Calculated properties

Compound & Space group & System & Theory & Result \\
\hline
BiSb$_9$ & Cm, #8 & - & HSE & computed E$_g$ (with SOC) 0.00 eV \\
KTl & P63/mmc & - & r²SCAN & computed E$_g$ (with SOC) 0.00 eV \\
CaIr$_6$Si$_4$ & P$\bar{6}$m2, #187 & - & r²SCAN & computed E$_g$ (with SOC) 0.00 eV \\
Ti2TaNi9 & P4/mmm & - & r²SCAN & computed E$_g$ (with SOC) 0.00 eV \\
MgZnO (63.1% Mg) & Fm$\bar{3}$m, #225 & random substitutional alloy & HSE & computed E$_g$ (with SOC) 4.53 eV \\
Zr$_3$Pt$_2$In$_3$ & P$\bar{6}$2m, #189 & - & r²SCAN & computed E$_g$ (with SOC) 0.00 eV \\
ZrSe$_{0.333}$S$_{2.667}$ & P2$_1$/m, #11 & random substitutional alloy & HSE & computed E$_g$ (with SOC) 1.93 eV; computed smallest valence-to-conduction band separation at the same k-point 1.98 eV; computed bowing constant of the band gap 0.21 eV \\
CuAl$_{0.643}$B$_{0.357}$Se$_2$ & I$\bar{4}$2d, #122 & random substitutional alloy & HSE & computed E$_g$ (with SOC) 2.38 eV \\
La$_5$Sn$_2$O$_{12}$ & C2/m, #12 & - & r²SCAN & computed E$_g$ (with SOC) 0.00 eV \\
BaBi5 & Immm & - & r²SCAN+rVV10 & computed E$_g$ (with SOC) 0.00 eV \\
BaTaRuAs$_2$ & I$\bar{4}$m2, #119 & - & r²SCAN & computed E$_g$ (with SOC) 0.00 eV \\
Au$_4$Sn$_2$BiSb & I4/mmm, #139 & - & HSE & computed E$_g$ (with SOC) 0.00 eV \\
Y$_6$BiSb$_2$Se$_3$ & C2/m, #12 & - & r²SCAN+rVV10 & computed E$_g$ (with SOC) 0.00 eV \\
Li$_4$CrNbW$_2$O$_{12}$ & P1, #1 & - & HSE & computed E$_g$ (with SOC) 3.25 eV \\